First-principles data

Nb6InGa in Pm-3 by MS-B86bl → unit cell volume 142.3 Å³, number of formula units Z 1, volume per atom 17.78 Å³
Sn₄Sb₃As in Pm3̄m by DFT-PBE → unit cell volume 226.7 Å³, number of formula units Z 1
Ba₂TiPbO₆ in Amm2 by DFT-r2SCAN → unit cell volume 292.3 Å³, number of atoms in the cell 20
Ag₂NbO₃ in C2/m by DFT-r2SCAN → unit cell volume 724.3 Å³, number of formula units Z 8, volume per atom 15.09 Å³